Simulation summary

## SrBi2PtO6 (R3)
DFT-r2SCAN results
E<sub>hull</sub>: 116 meV/atom
energy of cohesion: 4.31 eV atom⁻¹
ρ<sub>calc</sub>: 8.76 g/cm³
SOC-corrected formation energy: -1.328 eV atom⁻¹

## In3Na2TiO6 (C2/m)
DFT-r2SCAN results
average volume per atom: 15.1 Å^3/atom

## β-Sr2SiO4 (P21/c), F on O's site, site 4e at 0.29 0.0 0.57
r²SCAN with HSE06 band edges results
number of unpaired electrons (q = +1): 0.00
number of unpaired electrons (q = 0): 1
number of unpaired electrons (q = -1): 0.00

## Ca(HF<sub>2</sub>)<sub>2</sub> (No. 70), electrons
HSE06 + SOC results
maximum power factor divided by relaxation time at room temperature: 3.2 ×10¹⁰ W/(m K² s)
maximum power factor divided by relaxation time at 600 K: 8.9 ×10¹⁰ W/(m K² s)
maximum power factor divided by relaxation time at 900 K: 16 ×10¹⁰ W/(m K² s)

## CdPSe<sub>2</sub>S (No. 12)
r²SCAN+rVV10 results
EFG tensor eigenvalue V<sub>zz</sub> for S: 17.6 ×10²¹ V/m²
asymmetry parameter of the electric field gradient at S: 0.09
magnitude of the S quadrupole coupling constant: 29.6 MHz
frequency of the uppermost S NQR line: 14.8 MHz

## ScHf<sub>2</sub>Ni<sub>2</sub> (No. 127)
DFT-r2SCAN results
N(E<sub>F</sub>): 0.88 per eV per atom

## Cu<sub>2</sub>CdSnSe<sub>2</sub>S<sub>2</sub> (No. 5), 119Sn Mössbauer spectrum
DFT-r2SCAN results
Sn IS vs. CaSnO<sub>3</sub> or SnO<sub>2</sub>: 1.77 mm/s
electric quadrupole splitting at the tin nucleus: 0.16 mm/s
EFG tensor eigenvalue V<sub>zz</sub> for Sn: -1.96 ×10²¹ V/m²
asymmetry parameter of the electric field gradient at Sn: 0.13

## (HfO<sub>2</sub>)<sub>0.684</sub>(Nb<sub>2</sub>O<sub>5</sub>)<sub>0.151</sub>(Al<sub>2</sub>O<sub>3</sub>)<sub>0.092</sub>(La<sub>2</sub>O<sub>3</sub>)<sub>0.072</sub> glass
r²SCAN+rVV10 results
remark: a learned potential made the glass
phonon heat capacity C<sub>v</sub>(100 K) in the harmonic approximation: 0.140 J/(g K)
phonon heat capacity C<sub>v</sub>(150 K) in the harmonic approximation: 0.209 J/(g K)
phonon heat capacity C<sub>v</sub>(200 K) in the harmonic approximation: 0.264 J/(g K)
phonon heat capacity C<sub>v</sub>(250 K) in the harmonic approximation: 0.306 J/(g K)
phonon heat capacity C<sub>v</sub>(300 K) in the harmonic approximation: 0.337 J/(g K)
phonon heat capacity C<sub>v</sub>(400 K) in the harmonic approximation: 0.377 J/(g K)

## thallium tin triiodide (R-3)
DFT-r2SCAN results
remark: without LO-TO splitting
highest Γ-point phonon frequency: 115 1/cm

## ScCr<sub>2</sub>Al<sub>4</sub> (No. 139)
DFT-r2SCAN results
E<sub>f</sub>: -0.29 eV atom⁻¹

## B<sub>3</sub>N<sub>2</sub>P (No. 119), -0.75% biaxial strain in the (110) plane
DFT-PBEsol results
remark: doubtful
lattice thermal conductivity at room temperature, averaged over x, y and z: 212.2 W m⁻¹ K⁻¹
lattice thermal conductivity perpendicular to the c axis at room temperature: 237.0 W m⁻¹ K⁻¹
average lattice thermal conductivity of the isotopically pure crystal at room temperature: 234.3 W m⁻¹ K⁻¹

## zinc-blende CdTe, +1% uniaxial strain along [001]
Stillinger-Weber (force field) results
elastic strain energy: 0.346 meV/atom
uniaxial stress σ (positive in tension): 0.324 GPa

## CaCoNiB<sub>2</sub> (No. 119)
DFT-r2SCAN results
wavelength of the dip in reflectivity: 410 nm
dip reflectivity R<sub>dip</sub>: 33 %

## P4/nmm BaHBr(001) on I4/mmm Sr2TiO4(001)
r²SCAN+rVV10 with HSE06 band edges results
VBO (film − the substrate): -1.28 eV
CBO (film − the substrate): -0.74 eV

## ε-Fe<sub>3</sub>C
DFT-r2SCAN results
theoretical energy gap: 0.00 eV
lab value: Fe3C (Pnma): band gap = 0 eV (a metal, no gap)

## Ag<sub>2</sub>ZnSiTe<sub>4</sub> (No. 121)
r²SCAN + SOC results
remark: The undoped crystal's own electrons and holes change the coefficient by 10 μV/K or more up to 10¹⁸ per cm³ at 600 K and up to 10¹⁹ at 900 K, and the second set's often at heavier doping and lower temperature too. Those values, of which some even have their sign reversed, hang on the gap, and on giving electrons and holes the same relaxation time. r2SCAN usually makes a gap too narrow. HSE06 gives these bands a gap of 0.75 eV
intrinsic S at room temperature (DOS scattering model): -504 μV K⁻¹
intrinsic S at T = 600 K (DOS scattering model): -271 μV K⁻¹
intrinsic S at T = 900 K (DOS scattering model): -185 μV K⁻¹

## Eu<sub>5</sub>SiO<sub>4</sub>Cl<sub>6</sub> (No. 15)
DFT-r2SCAN results
C<sub>46</sub>: -6.3 GPa

## rhombohedral CsGeBr<sub>3</sub>
HSE06 + SOC results
intrinsic conductivity per unit relaxation time (σ/τ) at T = 900 K: 0.00030 ×10¹⁸ per Ω m s

## Rb<sub>2</sub>IrH<sub>7</sub> (No. 15)
DFT-HSE06 results
theoretical lowest direct bandgap: 5.31 eV
theoretical fundamental gap including spin–orbit effects: 5.10 eV
theoretical lowest direct bandgap including spin-orbit interaction: 5.12 eV

## RhAs (Pnma), +0.8% uniaxial strain along [001]
DFT-r2SCAN results
longest As bond length in the first coordination shell: 2.646 Å
mean lateral strain ε<sub>lat</sub>: -0.263 %

## body-centered cubic Ta(110)/cubic Bi<sub>4</sub>Si<sub>3</sub>O<sub>12</sub>(110) Schottky contact
r²SCAN+rVV10 with HSE06 band edges results
remark: this method failed a lab check: a barrier's change between two metals on one substrate
Φ<sub>Bn</sub>: 1.50 eV
Φ<sub>Bp</sub>: 3.34 eV

## NiRh<sub>4</sub>Al<sub>3</sub> (No. 123)
DFT-r2SCAN results
avg. Bader charge (Ni): 0.23 e
avg. Bader charge (Rh): -1.61 e
avg. Bader charge (Al): 2.07 e

## KNaGdNbO5 (P4/nmm)
DFT-r2SCAN results
remark: the magnetic order is undecided
largest local moment: 6.90 μ_B
net magnetization: 0.62 T
energy gain of the FM state over the most stable alternative spin configuration: -1 meV per magnetic atom

## NiPS (No. 31)
DFT-r2SCAN results
net magnetization: 0.15 T
spin polarisation at the Fermi level: -9 %

## Hf<sub>4</sub>PtPd (No. 123), -1.2% uniaxial strain along [001]
r²SCAN+SOC results
N(E) within ~0.2 eV of E<sub>F</sub>: 0.523 states/eV per atom
elastic strain energy: 0.987 meV/atom
uniaxial stress σ (positive in tension): -1.145 GPa

## CaIr<sub>4</sub>Zn<sub>8</sub> (No. 139)
DFT-r2SCAN results
interband part of Im ε(ω) at a photon energy of 3 eV: 7.8
interband part of Im ε(ω) at a photon energy of 5 eV: 7.6

## Hf<sub>6</sub>VZn<sub>5</sub> (No. 65)
DFT-r2SCAN results
Fermi-level DOS including spin-orbit effects: 0.49 per eV per atom
cohesive energy including spin-orbit coupling: 4.21 eV atom⁻¹

## SiC(110) [F-43m] on a cubic C(110) substrate
r²SCAN+rVV10 results
smallest cross-interface atomic separation: 1.56 Å

## B2 MgO
r²SCAN + SOC results
SOC-induced valence-band spin splitting: 0.00 meV
valence-band linear Rashba/Dresselhaus spin-splitting coefficient: 0.00 eV Å
CB spin splitting: 0.00 meV
k-linear conduction-band spin-splitting coefficient: 0.00 eV Å

## YVO4 (I41/amd), Zr on Y's site
r²SCAN+rVV10, against HSE06's band edges results
donor transition level below the conduction band minimum: 0.89 eV
min(E<sub>T</sub> − E<sub>V</sub>, E<sub>C</sub> − E<sub>T</sub>) for the deepest defect level: 0.89 eV

## SbN<sub>2</sub>Se<sub>2</sub> (No. 12)
r²SCAN+rVV10 results
interband part of Im ε(ω) at a photon energy of 3 eV: 10
interband part of Im ε(ω) at a photon energy of 5 eV: 9.3

## Ir<sub>2</sub>Si (No. 189)
DFT-r2SCAN results
average volume per atom: 14.0 Å^3/atom